{"compound": "C1 Cr1 Ga1 Mo1", "space_group": "#187", "method": "DFT (r2SCAN)", "Drude plasma frequency [eV]": 3.05, "rms band velocity at the Fermi level [×10⁵ m/s]": 3.50, "resistivity–mean free path product (ρλ) [×10⁻¹⁶ Ω m²]": 20.0, "minimum plasma energy ħω_p [eV]": 1.72, "maximum plasma energy ħω_p [eV]": 3.54, "resistivity × MFP along the best axis [×10⁻¹⁶ Ω m²]": 15.4}
{"compound": "Hf5 N1 Si3", "space_group": "#193", "method": "DFT (r2SCAN)", "Drude plasma frequency [eV]": 2.80, "rms band velocity at the Fermi level [×10⁵ m/s]": 4.08, "resistivity–mean free path product (ρλ) [×10⁻¹⁶ Ω m²]": 26.6, "minimum plasma energy ħω_p [eV]": 2.39, "maximum plasma energy ħω_p [eV]": 3.48, "resistivity × MFP along the best axis [×10⁻¹⁶ Ω m²]": 18.2}
{"compound": "Al1 Fe1 Ni1 Ta1", "space_group": "#216", "method": "DFT (r2SCAN)", "Drude plasma frequency [eV]": 2.02, "rms band velocity at the Fermi level [×10⁵ m/s]": 3.30, "resistivity–mean free path product (ρλ) [×10⁻¹⁶ Ω m²]": 40.9, "spin polarisation of the current [%]": 99}
{"compound": "Br3 Ce3 Ga1", "space_group": "#221", "method": "r2SCAN+rVV10", "Drude plasma frequency [eV]": 1.76, "rms band velocity at the Fermi level [×10⁵ m/s]": 2.69, "resistivity–mean free path product (ρλ) [×10⁻¹⁶ Ω m²]": 47.2}
{"compound": "Pt2 Te1", "space_group": "#194", "method": "DFT (r2SCAN)", "Drude plasma frequency [eV]": 6.10, "rms band velocity at the Fermi level [×10⁵ m/s]": 7.55, "resistivity–mean free path product (ρλ) [×10⁻¹⁶ Ω m²]": 10.8, "minimum plasma energy ħω_p [eV]": 5.60, "maximum plasma energy ħω_p [eV]": 7.00, "resistivity × MFP along the best axis [×10⁻¹⁶ Ω m²]": 8.33}
{"compound": "In1 Pt6 Ti1", "space_group": "#123", "method": "DFT (r2SCAN)", "Drude plasma frequency [eV]": 3.38, "rms band velocity at the Fermi level [×10⁵ m/s]": 3.60, "resistivity–mean free path product (ρλ) [×10⁻¹⁶ Ω m²]": 17.3, "minimum plasma energy ħω_p [eV]": 3.32, "maximum plasma energy ħω_p [eV]": 3.40, "resistivity × MFP along the best axis [×10⁻¹⁶ Ω m²]": 17.0}
{"compound": "Nb1 Si1 Y1", "space_group": "#139", "method": "DFT (r2SCAN)", "Drude plasma frequency [eV]": 3.49, "rms band velocity at the Fermi level [×10⁵ m/s]": 3.88, "resistivity–mean free path product (ρλ) [×10⁻¹⁶ Ω m²]": 17.1, "minimum plasma energy ħω_p [eV]": 2.10, "maximum plasma energy ħω_p [eV]": 4.01, "resistivity × MFP along the best axis [×10⁻¹⁶ Ω m²]": 13.5}
{"compound": "Cu3 Ni4 V1", "space_group": "#139", "method": "DFT (r2SCAN)", "Drude plasma frequency [eV]": 3.48, "rms band velocity at the Fermi level [×10⁵ m/s]": 2.50, "resistivity–mean free path product (ρλ) [×10⁻¹⁶ Ω m²]": 11.7, "minimum plasma energy ħω_p [eV]": 3.43, "maximum plasma energy ħω_p [eV]": 3.57, "resistivity × MFP along the best axis [×10⁻¹⁶ Ω m²]": 11.4}
{"compound": "Al1 In4 Mg2 Sr1", "space_group": "#166", "method": "DFT (r2SCAN)", "Drude plasma frequency [eV]": 5.58, "rms band velocity at the Fermi level [×10⁵ m/s]": 9.15, "resistivity–mean free path product (ρλ) [×10⁻¹⁶ Ω m²]": 15.5, "minimum plasma energy ħω_p [eV]": 2.93, "maximum plasma energy ħω_p [eV]": 6.51, "resistivity × MFP along the best axis [×10⁻¹⁶ Ω m²]": 11.8}
{"compound": "Gd1 La1 O2 Os2 P2", "space_group": "#99", "method": "DFT (r2SCAN)", "Drude plasma frequency [eV]": 2.75, "rms band velocity at the Fermi level [×10⁵ m/s]": 5.08, "resistivity–mean free path product (ρλ) [×10⁻¹⁶ Ω m²]": 35.2, "minimum plasma energy ħω_p [eV]": 0.33, "maximum plasma energy ħω_p [eV]": 3.36, "resistivity × MFP along the best axis [×10⁻¹⁶ Ω m²]": 23.6}
{"compound": "Ti11Ir4Zn9", "space_group": "Cmmm", "method": "DFT (r2SCAN)", "Drude plasma frequency [eV]": 1.88, "rms band velocity at the Fermi level [×10⁵ m/s]": 2.21, "resistivity–mean free path product (ρλ) [×10⁻¹⁶ Ω m²]": 33.7, "minimum plasma energy ħω_p [eV]": 1.26, "maximum plasma energy ħω_p [eV]": 2.36, "resistivity × MFP along the best axis [×10⁻¹⁶ Ω m²]": 23.0}
{"compound": "Ge2 Sb1 Te4", "space_group": "#12", "method": "r2SCAN+rVV10", "Drude plasma frequency [eV]": 2.96, "rms band velocity at the Fermi level [×10⁵ m/s]": 5.28, "resistivity–mean free path product (ρλ) [×10⁻¹⁶ Ω m²]": 31.0, "minimum plasma energy ħω_p [eV]": 2.69, "maximum plasma energy ħω_p [eV]": 3.25, "resistivity × MFP along the best axis [×10⁻¹⁶ Ω m²]": 27.2}